DFT results

According to r2SCAN meta-GGA, rhombohedral In3AsS3 (space group #160) has a D_calc of 4.59 g/cm^3 and a cohesive energy per atom of 3.32 eV/atom.

According to r2SCAN meta-GGA, orthorhombic CuSrBaGe2Si (space group #69) has a real permittivity ε′ at 633 nm of 9.0 and an imaginary part of the dielectric function at 633 nm of 15.

At the DFT (PBEsol) level, orthorhombic HgAg2GeS2Se2 (space group #42) shows a lowest Γ-point phonon frequency excluding acoustic modes (imaginary reported as negative) of 16.63 cm⁻¹.

At the r2SCAN + spin-orbit coupling level, free holes in monoclinic Sr2Sb2O2Te3 (space group #12) (remark: The undoped crystal's own electrons and holes change the coefficient by 10 μV/K or more up to 10¹⁹ per cm³ at 600 K and up to 10¹⁹ at 900 K, and the second set's often at heavier doping and lower temperature too. Those values hang on the gap, and on giving electrons and holes the same relaxation time. r2SCAN usually makes a gap too narrow. HSE06 gives these bands a gap of 0.53 eV) shows a peak relaxation-time-normalized power factor at 300 K of 6.4 ×10¹⁰ W/(m K² s).

At the r2SCAN+rVV10 level, rhombohedral H2Si2CO3 (space group #160) shows a computed electronic band gap of 6.03 eV.

At the DD-RSH-CAM level, tetragonal InBa2O3Br (space group #129) shows a computed minimum direct band gap of 4.839 eV.

At the r2SCAN+rVV10 with HSE06 band edges level, N vacancy in C15H15NO8 (space group P-1) (in equilibrium with the phases into which the crystal would decompose) shows an E_form (EF at midgap) of 0.63 eV.

According to DFT (PBEsol), tetragonal Ag2BeSiS4 (space group #82) has a bulk modulus B of 80 GPa.

At the PET-OMat-S (machine-learned potential) level, a neutral vacant Pt site (11-fold site) in hexagonal Ga4Pt6La (space group #187) (33-atom simulation cell, with respect to the elemental phases) shows a formation energy E_f of 1.27 eV.

At the r2SCAN+rVV10 level, triclinic Ca(OH)I·4H2O (space group #2) shows an electric field gradient Vzz at Ca of 2.64 ×10²¹ V/m², an electric field gradient asymmetry η at the calcium nucleus of 0.88, a magnitude of the Ca quadrupole coupling constant of 2.61 MHz, a highest ν_NQR(Ca) of 0.512 MHz, an electric field gradient Vzz at I of -8.02 ×10²¹ V/m² and an electric field gradient asymmetry η at the iodine nucleus of 0.90.

According to r2SCAN+rVV10, MoO2Br2 (space group Pmm2) has a magnitude of the Br quadrupole coupling constant of 190 MHz and a highest ν_NQR(Br) of 97.4 MHz.

According to r2SCAN+rVV10, Cu2NpBr6 (space group P21/c) has a splitting between the top valence band and the next same-spin band of 0.00 eV.

At the r2SCAN meta-GGA level, rhombohedral NbY6O12 (space group #148) (remark: In frozen waves, with the same functional and other k-points, the mode nearest to the one at 82 cm⁻¹ lies at 115, so that frequency is doubtful) shows a % change in a per 1% change in cell volume of 0.33 and a percentage change in lattice constant c for a volume change of 1% of 0.34.

According to r2SCAN+rVV10, amorphous Hf0.58Al0.42O0.84N0.633 (remark: a learned potential made the glass) has a material density of 7.628 g/cm^3, an E-modulus of 167.182 GPa, an average cation coordination number of 5.220, an average bond distance of 2.029 Å and an energy of formation of -2.617 eV/atom.

At the WC level, In2ZnSiO4 (space group C2/m) (+4.5% biaxial strain in the (001) plane) shows a DOS near EF (about ±0.2 eV) of 0.052 states/eV per atom.

At the r2SCAN meta-GGA level, triclinic GaPdAg2F6 (space group #2) shows an electron effective mass m* of 0.76 m_0.